r2SCAN+rVV10 shifted to the HSE06 gap gives Cs2KAgO2 [Pnnm, no. 58] a direct absorption edge (α = 1 μm⁻¹) of 3.37 eV, a calculated absorption onset energy minus bandgap of 0.27 eV, a direct absorption edge (α = 10 μm⁻¹) of 4.31 eV, an optical absorption coefficient for vertical transitions at a wavelength of 589 nm of 0.00 per μm and an ideal PCE at 0.5 μm absorber thickness (direct transitions only) of 1.7 %.
r2SCAN shifted to the HSE06 gap gives MgSnF4 [P-1, no. 2] a direct absorption edge (α = 1 μm⁻¹) of 4.84 eV, a calculated absorption onset energy minus bandgap of 0.17 eV, a direct absorption edge (α = 10 μm⁻¹) of 4.85 eV, an optical absorption coefficient for vertical transitions at a wavelength of 589 nm of 0.00 per μm and an ideal PCE at 0.5 μm absorber thickness (direct transitions only) of 0.0 %.
r2SCAN+rVV10 shifted to the HSE06 gap predicts that C19H17NS [P-1, no. 2] has a direct absorption edge (α = 1 μm⁻¹) of 4.83 eV, a calculated absorption onset energy minus bandgap of 0.09 eV, a direct absorption edge (α = 10 μm⁻¹) of 5.26 eV, an optical absorption coefficient for vertical transitions at a wavelength of 589 nm of 0.00 per μm and an ideal PCE at 0.5 μm absorber thickness (direct transitions only) of 0.0 %.
r2SCAN+rVV10 shifted to the HSE06 gap predicts that PbGa2I6 [R3, no. 146] has a direct absorption edge (α = 1 μm⁻¹) of 2.97 eV, a calculated absorption onset energy minus bandgap of 0.09 eV, a direct absorption edge (α = 10 μm⁻¹) of 3.20 eV, an optical absorption coefficient for vertical transitions at a wavelength of 589 nm of 0.00 per μm and an ideal PCE at 0.5 μm absorber thickness (direct transitions only) of 4.9 %.
r2SCAN shifted to the HSE06 gap gives Na2SnGeO4 [Pmn21] a direct absorption edge (α = 1 μm⁻¹) of 3.90 eV, a calculated absorption onset energy minus bandgap of 0.07 eV, a direct absorption edge (α = 10 μm⁻¹) of 4.09 eV, an optical absorption coefficient for vertical transitions at a wavelength of 589 nm of 0.00 per μm and an ideal PCE at 0.5 μm absorber thickness (direct transitions only) of 0.1 %.
r2SCAN shifted to the HSE06 gap predicts that Na4ZnP6O18·6H2O [P-1, no. 2] has a direct absorption edge (α = 1 μm⁻¹) of 7.83 eV, a calculated absorption onset energy minus bandgap of 0.68 eV, a direct absorption edge (α = 10 μm⁻¹) of 8.94 eV, an optical absorption coefficient for vertical transitions at a wavelength of 589 nm of 0.00 per μm and an ideal PCE at 0.5 μm absorber thickness (direct transitions only) of 0.0 %.
r2SCAN shifted to the HSE06 gap gives Li2PdTeO6 [R3] a direct absorption edge (α = 1 μm⁻¹) of 3.70 eV, a calculated absorption onset energy minus bandgap of 0.01 eV, a direct absorption edge (α = 10 μm⁻¹) of 3.90 eV, an optical absorption coefficient for vertical transitions at a wavelength of 589 nm of 0.00 per μm and an ideal PCE at 0.5 μm absorber thickness (direct transitions only) of 0.6 %.
r2SCAN+rVV10 shifted to the HSE06 gap gives C19H18O2 [Cc, no. 9] a direct absorption edge (α = 1 μm⁻¹) of 3.93 eV, a calculated absorption onset energy minus bandgap of 0.04 eV, a direct absorption edge (α = 10 μm⁻¹) of 3.98 eV, an optical absorption coefficient for vertical transitions at a wavelength of 589 nm of 0.00 per μm and an ideal PCE at 0.5 μm absorber thickness (direct transitions only) of 0.1 %.
r2SCAN shifted to the HSE06 gap predicts that Sr3(BO3)2 [C2/m] has a direct absorption edge (α = 1 μm⁻¹) of 6.43 eV, a calculated absorption onset energy minus bandgap of 1.29 eV, a direct absorption edge (α = 10 μm⁻¹) of 7.21 eV, an optical absorption coefficient for vertical transitions at a wavelength of 589 nm of 0.00 per μm and an ideal PCE at 0.5 μm absorber thickness (direct transitions only) of 0.0 %.
r2SCAN+rVV10 shifted to the HSE06 gap gives KCdGeBr5 [C2/c, no. 15] a direct absorption edge (α = 1 μm⁻¹) of 3.14 eV, a calculated absorption onset energy minus bandgap of 0.18 eV, a direct absorption edge (α = 10 μm⁻¹) of 3.32 eV, an optical absorption coefficient for vertical transitions at a wavelength of 589 nm of 0.00 per μm and an ideal PCE at 0.5 μm absorber thickness (direct transitions only) of 2.9 %.
r2SCAN shifted to the HSE06 gap predicts that KAgSeO4 [P31c] has a direct absorption edge (α = 1 μm⁻¹) of 4.23 eV, a calculated absorption onset energy minus bandgap of 0.49 eV, a direct absorption edge (α = 10 μm⁻¹) of 5.82 eV, an optical absorption coefficient for vertical transitions at a wavelength of 589 nm of 0.00 per μm and an ideal PCE at 0.5 μm absorber thickness (direct transitions only) of 0.0 %.
r2SCAN shifted to the HSE06 gap+SOC gives NaPb2BiCl8 [P2/m, no. 10] a direct absorption edge (α = 1 μm⁻¹) of 3.09 eV, a calculated absorption onset energy minus bandgap of 0.27 eV, a direct absorption edge (α = 10 μm⁻¹) of 3.27 eV, an optical absorption coefficient for vertical transitions at a wavelength of 589 nm of 0.00 per μm and an ideal PCE at 0.5 μm absorber thickness (direct transitions only) of 3.1 %.
r2SCAN+rVV10 shifted to the HSE06 gap gives Tl3Zn2Cl2F5 [I4/mmm, no. 139] a direct absorption edge (α = 1 μm⁻¹) of 4.03 eV, a calculated absorption onset energy minus bandgap of 0.35 eV, a direct absorption edge (α = 10 μm⁻¹) of 4.87 eV, an optical absorption coefficient for vertical transitions at a wavelength of 589 nm of 0.00 per μm and an ideal PCE at 0.5 μm absorber thickness (direct transitions only) of 0.0 %.
r2SCAN shifted to the HSE06 gap predicts that RbCl2F7 [P-1, no. 2] has a direct absorption edge (α = 1 μm⁻¹) of 4.96 eV, a calculated absorption onset energy minus bandgap of 0.12 eV, an optical absorption coefficient for vertical transitions at a wavelength of 589 nm of 0.00 per μm and an ideal PCE at 0.5 μm absorber thickness (direct transitions only) of 0.0 %.
r2SCAN+U shifted to the HSE06 gap gives LaCoSeO6 [P312, no. 149] a direct absorption edge (α = 1 μm⁻¹) of 4.52 eV, a calculated absorption onset energy minus bandgap of 0.20 eV, a direct absorption edge (α = 10 μm⁻¹) of 4.77 eV, an optical absorption coefficient for vertical transitions at a wavelength of 589 nm of 0.00 per μm and an ideal PCE at 0.5 μm absorber thickness (direct transitions only) of 0.0 %.
r2SCAN+rVV10 shifted to the HSE06 gap gives Ba(H2Se)(SeH)2 [Pmc2_1, no. 26] a direct absorption edge (α = 1 μm⁻¹) of 4.12 eV, a calculated absorption onset energy minus bandgap of 0.12 eV, a direct absorption edge (α = 10 μm⁻¹) of 4.37 eV, an optical absorption coefficient for vertical transitions at a wavelength of 589 nm of 0.00 per μm and an ideal PCE at 0.5 μm absorber thickness (direct transitions only) of 0.0 %.